Computed values

Formula; Symmetry; System; Functional; Result; observed
Bi2Sb2SeSTe4; Cm; sheet, 2 layers; MACE-MPA-0+D3(BJ) (machine-learned potential); cleavage energy 0.44 J/m²; -
Cu2ZnTiS4; P-42m, No. 111; -; r2SCAN+rVV10; "density 4.09 g/cm³; cohesive energy 4.21 eV/atom"; -
LiAuNb2O6; R3, No. 146; -; DFT-HSE06; calculated band gap 2.88 eV; -
SrMo2O7; Cmme; -; DFT-r2SCAN; magnetic moment 0.00 μB per atom; -
magnesium indium telluride; I-4, No. 82; -; rev-vdW-DF2; formation energy -0.45 eV per atom; -
fluorite-type AuGa2; -; at 5 GPa; DFT-r2SCAN; "lowest optical phonon at the zone centre (negative if imaginary) 154.0 cm⁻¹; electron-phonon coupling constant λ 0.513; electrons' mean free path at 300 K 12.55 nm"; AuGa2 (fluorite, Fm-3m) at ambient pressure: electron–phonon coupling constant = 0.442 (single crystal, by McMillan's formula, from measured Tc, assuming mu* = 0.1)
Li5GeN3; Imm2, No. 44; -; DFT-r2SCAN; volume 9.0 Å³ per atom; -
Ca2RhH4; I4/mmm, No. 139; -; DFT-r2SCAN; phonon-limited resistivity at 300 K along the best direction in r2SCAN 23.27 μΩ cm; -
Na3YLu2S6; C2/m, No. 12; -; DFT (LDA); formation energy -1.97 eV per atom; -
Ta2Nb3; R-3m, No. 166; -; PET-OMat-S (machine-learned potential); bulk modulus 174 GPa; -
K2LaS4Cl; I-42d, No. 122; -; DFT-HSE06; calculated band gap 3.61 eV; -
Sn2Co; I4/mcm; -; DFT-PBEsol; "density 9.249 g/cm³; mean distance to the nearest neighbour 2.702 Å; lattice constant a 6.274 Å; lattice constant c 5.406 Å; mean distance from the Sn site to its 15 nearest neighbours 3.121 Å"; a = 6.361, c = 5.452 Å (C16 (CuAl2 type), X-ray diffraction)
LaCoNi4; P-6m2, No. 187; -; DFT-r2SCAN; "density 8.51 g/cm³; energy above competing phases 68 meV/atom; cohesive energy 4.68 eV/atom; states at Fermi level 0.86 per eV per atom"; -
barium borate; Aea2, No. 41; -; DFT-r2SCAN; formation energy -2.88 eV per atom; -
wurtzite boron nitride; -; -3% uniaxial strain along [0001]; DFT (LDA); static dielectric constant 6.5; unstrained BN (phase not stated): static permittivity = 7.1
NaSb; P4/mmm, No. 123; -; DFT-r2SCAN; "least plasma energy over polarisations 2.87 eV; share of sunlight that a flat surface absorbs 28 %; plasmonic quality −ε1/ε2 at 555 nm 9.30; reflectance at 555 nm 70 %; contrast of the reflectance between polarisations at 555 nm 77 points"; -